Calculated properties

crystal; symmetry; theory; ΔEf [eV per atom]
potassium aurate (KAuO2); Pmmm; r²SCAN; -0.9